tetragonal Ca$_{4}$P$_{2}$O in I4/mmm by r²SCAN+rVV10 => magnetic moment 0.00 μB/atom
tetragonal Ba-Cd-Sn compound BaCd$_{2}$Sn$_{2}$ in I4/mmm by r²SCAN => share of sunlight that a flat surface absorbs 37 %, plasmonic quality −ε1/ε2 at 532 nm 0.17, reflectance at 532 nm 55 %, transmittance of daylight through a film 10 nm thick 26 %, contrast of the reflectance between polarisations at 532 nm 5 points
monoclinic HfSnS$_{2}$Se$_{2}$ in P2/m, sheet, 2 layers by PBE+D3(BJ) => cleavage energy 0.37 J/m2
orthorhombic TlInO$_{2}$Cl$_{2}$ in Pmm2 by r²SCAN+rVV10 => density 5.81 g/cm³, energy above competing phases 35 meV/atom, cohesive energy 3.52 eV/atom
trigonal lithium nickel zirconium nitride (LiNiZrN$_{2}$) in P3m1 by r²SCAN => magnetic moment 0.00 μB/atom
hexagonal zirconium ruthenium carbide (Zr$_{2}$RuC) in P6$_{3}$/mmc by r²SCAN => density of states within about 0.2 eV of the Fermi level 0.661 states/eV per atom, shear modulus (Hill average) 80.74 GPa, Young's modulus (Hill average) 211.2 GPa, elastic constant C11 301.6 GPa, elastic constant C12 94.46 GPa, elastic constant C13 132.4 GPa
hexagonal zirconium boride (ZrB$_{2}$) in P6/mmm, on the lattice of TiB2 by r²SCAN => resistivity from phonons at 300 K (in the basal plane) 2.458 μΩ cm, resistivity from phonons at 300 K (along c) 3.158 μΩ cm, electron-phonon coupling constant λ 0.102, electrons' mean free path at 300 K 84.93 nm [measured: unstrained ZrB2 (AlB2 type, P6/mmm): resistivity = 9.2 μΩ cm (293 K); unstrained ZrB2 (hexagonal, P6/mmm): resistivity = 9.2 μΩ cm]
monoclinic K$_{2}$Li$_{2}$SiSe$_{4}$ in P2/c by HSE => calculated band gap 3.50 eV
orthorhombic Te$_{2}$O$_{3}$F$_{2}$ in Pmn2$_{1}$ by G0W0 from r²SCAN (with r²SCAN's spin-orbit coupling added) => calculated least direct gap by G0W0 with spin-orbit coupling 5.93 eV, calculated excess of the least direct gap over the band gap by G0W0 with spin-orbit coupling 0.14 eV
Eu2MgF6 in P-3 by r²SCAN => density 6.33 g/cm³, energy above competing phases 27 meV/atom, cohesive energy 5.24 eV/atom
trigonal In$_{2}$NP in P3m1 by GGA-PBEsol => elastic constant C33 169.8 GPa, elastic constant C44 26.67 GPa, Poisson's ratio (Hill average) 0.340, Vickers hardness (empirical estimate) 4.668 GPa, longitudinal speed of sound in a polycrystal 4.744 km/s, transverse speed of sound in a polycrystal 2.337 km/s
TaSSe, sheet, two layers, parallel, Se over S by PBE+D3(BJ) => lattice constant a 3.370 Å, mean distance to the nearest neighbour 2.512 Å, height between the outermost atoms 9.908 Å, spacing of the two layers' centres 6.659 Å
lonsdaleite Ge by PET-OMAD-S (machine-learned potential) => shear modulus (Hill average) 41.87 GPa, Young's modulus (Hill average) 102.0 GPa, elastic constant C11 119.9 GPa, elastic constant C12 33.99 GPa, elastic constant C13 26.69 GPa, elastic constant C33 129.0 GPa [measured: Ge (Fd-3m): Young's modulus = 130.3 GPa (298 K, quasi-isotropic); Ge (cubic, Fd-3m): shear modulus = 53.82 GPa (298 K)]
monoclinic Zn$_{2}$P$_{2}$S$_{6}$ in C2/m by r²SCANh => magnetic moment 0.00 μB/atom
NiCoO2(OH)2 in P1 by r²SCAN+U+rVV10 => largest atomic moment 1.00 μB, magnetisation 0.19 T, lead of parallel spins over the best other order 9 meV per magnetic atom
rhombohedral lithium cobalt oxide (Li$_{3}$Co$_{5}$O$_{8}$) in R-3m by r²SCAN => largest atomic moment 2.48 μB, magnetisation 0.00 T